Calculated properties

| compound | method | net magnetic moment [μB per formula unit] |
|---|---|---|
| B2 uranium monoarsenide | HSE06 hybrid DFT | 2.96 |